Computed values

Mg3Cd3S4Se2 (P3m1), +3% biaxial strain in the (0001) plane by GAM -> calculated smallest direct gap 1.385 eV
GaY2Lu3N6 (P-6m2, hexagonal), constrained to the Sc3Y2GaN6 lattice by hybrid DFT (HSE06) -> calculated smallest direct gap 2.302 eV